According to PET-OMat-S (machine-learned potential), C2NbSi [R3m] has a volume of the unit cell (hexagonal axes) of 149.7 Å³, a number of atoms in the cell of 12 and a volume per atom of 12.47 Å³.

According to r²SCAN, VRh7 [P-6m2] has a volume of the unit cell of 108.7 Å³ and a number of atoms in the cell of 8.

According to r²SCAN, Gd6NiTe2 [P-62m] has a volume of the unit cell (9 atoms) of 247.5 Å³.

At the GGA-PBE level, C2CoSc [P4/nmm] shows a volume of the unit cell (Z = 2) of 81.20 Å³ and a volume per atom of 10.15 Å³.

At the r²SCAN level, Cd4S5Te2Zn3 [R3m] shows a volume of the unit cell (hexagonal axes) of 1063 Å³ and a number of atoms in the cell of 42.

According to GGA-PBEsol, Al6O [R-3m] has a volume of the unit cell (hexagonal axes) of 901.4 Å³, a number of formula units Z of 6 and a volume per atom of 21.46 Å³.

According to GGA-PBEsol, SrAg2GaS4 [I-42m] has a volume of the unit cell (16 atoms) of 335.1 Å³ and a volume per atom of 20.94 Å³.

At the EAM (force field) level, Pt3Ta [Pm-3m] shows a volume of the unit cell (4 atoms) of 63.38 Å³.

At the r²SCAN level, AgBiHo2O6 [R3] shows a volume of the unit cell (hexagonal axes, Z = 3) of 438.0 Å³.

According to GGA-PBE, Ge2O6TiZr [P4mm] has a volume of the unit cell of 138.6 Å³, a number of formula units Z of 1 and a volume per atom of 13.86 Å³.

At the rVV10 level, PtS6F2 [C2/m] shows a volume of the unit cell of 364.7 Å³ and a number of atoms in the cell of 18.

According to EAM (force field), AuCu2Pt [F-43m] has a volume of the unit cell of 217.1 Å³ and a number of formula units Z of 4.

At the LDA level, Zr3S2Se2Te2 [C2/m] shows a volume of the unit cell (18 atoms) of 444.8 Å³.

According to PET-MAD-S 1.6 (machine-learned potential), YAlGe [P21/m] has a volume of the unit cell (Z = 2) of 121.9 Å³ and a volume per atom of 20.32 Å³.

According to WC, ZrCo2P2 [I4/mmm] has a volume of the unit cell (Z = 2) of 125.5 Å³.

At the r2SCAN+rVV10 level, Ga2SiS5 [P21/c] shows a volume of the unit cell (Z = 4) of 693.1 Å³.

According to PET-MAD-S 1.6 (machine-learned potential), Ga7P5Sb2 [R3m] has a volume of the unit cell (hexagonal axes, Z = 3) of 945.0 Å³.

According to HSE06, Au3SbSr4 [I4/mmm] has a volume of the unit cell (Z = 2) of 475.0 Å³ and a volume per atom of 29.69 Å³.

At the r²SCAN level, Heusler GaNi2Ta shows a volume of the unit cell of 207.7 Å³ and a number of atoms in the cell of 16.

At the r²SCAN level, TiSe2 (titanium(IV) selenide) [Fd-3m] shows a volume of the unit cell of 1084 Å³ and a number of formula units Z of 16.

At the r2SCAN+D3(BJ) level, NSc2 [R-3m] shows a volume of the unit cell (hexagonal axes) of 284.6 Å³, a number of atoms in the cell of 18 and a volume per atom of 15.81 Å³.

At the LDA level, LiNaO2Zn [P3m1] shows a volume of the unit cell of 51.26 Å³, a number of atoms in the cell of 5 and a volume per atom of 10.25 Å³.

According to GGA-PBEsol, HfAu4 [I4/mmm] has a volume of the unit cell of 176.5 Å³ and a number of atoms in the cell of 10.

At the PBEsol+D3(BJ) level, Li2S [P63/mmc] shows a volume of the unit cell of 88.50 Å³, a number of formula units Z of 2 and a volume per atom of 14.75 Å³.